{"formula": "tetragonal Hf₂NbTiO₈", "sg": "I4̄2m, #121", "xc": "MACE-MPA-0+D3(BJ) (machine-learned potential)", "unit cell volume [Å³]": 256.2, "number of atoms in the cell": 24}
{"formula": "trigonal NiMnTeO₆", "sg": "P312, #149", "xc": "r2SCAN+U", "unit cell volume [Å³]": 94.77, "number of atoms in the cell": 9}
{"formula": "monoclinic CdSbO₂Cl", "sg": "P2₁/c, #14", "xc": "r²SCAN", "unit cell volume (Z = 4) [Å³]": 369.2}
{"formula": "Cd3SeTe2", "sg": "Imm2", "xc": "Stillinger-Weber (force field)", "unit cell volume [Å³]": 381.2, "number of formula units Z": 2}